Calculated properties

formula, symmetry, theory, result
hexagonal Mg14MnIn, P-6m2, r²SCAN, unit cell volume (16 atoms) 350.6 Å³
trigonal BaSrCa2O2Se2, P3m1, MACE-MPA-0 (machine-learned potential), cell volume 214.9 Å³; number of formula units Z 1
hexagonal Ba2AgAuBi2, P-6m2, PET-OMat-S (machine-learned potential), unit cell volume (Z = 1) 204.9 Å³
orthorhombic SrMgZn, Pnma, GGA-PBE, unit cell volume (12 atoms) 337.8 Å³; volume per atom 28.15 Å³